crystal & space group & functional & remark & result \\
\hline
Bi$_{23}$MoAs$_{8}$Te$_{24}$ & No. 8 & r²SCAN+rVV10 & - & conventional cell volume 3715 Å³; number of formula units Z 2 \\
fluorite cadmium difluoride & - & PET-OMAD-S (machine-learned potential) & - & unit cell volume 156.6 Å³; number of atoms in the cell 12; volume per atom 13.05 Å³ \\
monoclinic benzene (C$_{6}$H$_{6}$) & - & r²SCAN+D3(BJ) & - & conventional cell volume (Z = 2) 219.9 Å³; volume per atom 9.161 Å³ \\
ScCoC$_{2}$ & No. 129 & SOGGA & - & volume of the unit cell 78.14 Å³; number of atoms in the cell 8 \\
Sc$_{3}$AuGa$_{2}$ & No. 123 & PET-OMat-S (machine-learned potential) & - & unit cell volume (Z = 1) 115.6 Å³ \\
NaInSnSe$_{4}$ & No. 82 & r²SCAN+rVV10 & - & volume of the unit cell 431.2 Å³; number of atoms in the cell 14 \\
Al2BiSe4 & P4/nnc & r²SCAN+rVV10 & - & cell volume (28 atoms) 755.7 Å³; volume per atom 26.99 Å³ \\
AgF2 & Cmce & r²SCAN & - & volume of the unit cell 167.9 Å³; number of atoms in the cell 12 \\
VReP2 & P-3m1 & HSEsol & - & unit cell volume (4 atoms) 51.79 Å³ \\
TlInCl$_{6}$ & No. 5 & vdW-DF-C09 & - & cell volume (16 atoms) 421.6 Å³ \\
Fe2PdPt & P3m1 & PBEsol & - & volume of the unit cell 53.79 Å³; number of atoms in the cell 4 \\
Ru$_{3}$Pt & No. 221 & MS-B86bl & - & volume of the unit cell 55.11 Å³; number of formula units Z 1 \\
In4SbAs3 & P3m1 & GFN1-xTB (tight binding) & - & cell volume 237.2 Å³; number of atoms in the cell 8 \\
Zn$_{2}$InAl$_{3}$O$_{8}$ & No. 166 & r²SCAN & - & volume of the unit cell (hexagonal axes, 42 atoms) 430.2 Å³ \\
Mg$_{2}$Si$_{2}$PSb$_{3}$ & No. 5 & r²SCAN+rVV10 & - & unit cell volume 436.1 Å³; number of atoms in the cell 16 \\
Zr3IrCoNiAl3 & P-6 & HSE06 & doubtful: it relaxed to a cell whose proportions differ from the given one's by over 8% & unit cell volume (Z = 1) 144.9 Å³ \\
tetragonal scheelite bismuth orthovanadate & - & SG4 & - & conventional cell volume 302.4 Å³; number of formula units Z 4; volume per atom 12.60 Å³ \\
KYTi$_{2}$O$_{6}$ & No. 38 & PBE & - & volume of the unit cell (Z = 2) 242.7 Å³ \\
RuScRb2O6 & Fm-3m & r²SCAN & - & unit-cell volume (40 atoms) 526.2 Å³; volume per atom 13.15 Å³ \\
La$_{2}$SbO$_{2}$ & No. 139 & r²SCAN & - & conventional cell volume 230.8 Å³; number of atoms in the cell 10 \\
cubic spinel trigermanium tetranitride & - & PBEsol & - & unit cell volume 557.8 Å³; number of atoms in the cell 56 \\
FeCo2Ir2 & R-3m & r²SCAN & - & unit cell volume (hexagonal axes) 191.5 Å³; number of atoms in the cell 15 \\
Ru3Rh2NiAl2 & P4/mmm & PET-OMat-S (machine-learned potential) & - & unit-cell volume (8 atoms) 107.3 Å³ \\
SrAgSn & No. 189 & HSE12s & - & volume of the unit cell (9 atoms) 246.1 Å³ \\
ordered ZnSe$_{0.8}$S$_{0.2}$ & No. 160 & r²SCAN & - & volume of the unit cell (hexagonal axes, 30 atoms) 662.4 Å³; volume per atom 22.08 Å³ \\
α-MnS & Fm-3m & r²SCAN & not the ground state & unit cell volume (8 atoms) 142.0 Å³ \\
Mo$_{2}$Ir$_{2}$PtB$_{5}$ & No. 44 & r²SCAN & - & conventional cell volume 214.8 Å³; number of atoms in the cell 20 \\
AgIn2NiBiSb & C2 & PBEsol & - & unit cell volume 255.7 Å³; number of atoms in the cell 12; volume per atom 21.31 Å³ \\
ordered Hg$_{0.5}$Zn$_{0.5}$S & No. 115 & HSE06+D3 & - & cell volume V (4 atoms) 87.56 Å³ \\
Zr$_{3}$Sb$_{2}$ & No. 166 & PBEsol & - & cell volume (hexagonal axes, 30 atoms) 721.4 Å³ \\
HfNbTa$_{2}$C$_{4}$ & No. 2 & r²SCAN & - & conventional cell volume 91.57 Å³; number of formula units Z 1; volume per atom 11.45 Å³ \\
zinc-blende Si$_{0.5}$Ge$_{0.5}$ & No. 216 & PET-OMAD-S (machine-learned potential) & - & volume of the unit cell 169.6 Å³; number of atoms in the cell 8 \\